DFT results

With r2SCAN + SOC, we obtain for Co2 Ga1 Y3 (space group P4/mmm) an orbital moments (spins along c, Co) of 0.054 μB and an orbital moments (spins along a, Co) of 0.057 μB. Calculations on Cr1 Pd6 V2 (space group Fmmm) with r2SCAN + SOC yield an orbital moments (spins along b, V) of -0.014 μB.